Simulation summary

Within optB88-vdW, PtReTe4 (P2/m) (remark: another spin order may be lower) is found to have a magnetic moment per formula unit of 0.71 μB.

Mg2Ru3O8 (C2/m) was studied in r2SCAN meta-GGA, where its magnetic moment per formula unit equals 0.00 μB.